DFT results

Q: What does r²SCAN give for Ag4Al5 (space group C2/m, monoclinic)?
A: The unit cell volume is 296.5 Å³ and the number of formula units Z is 2.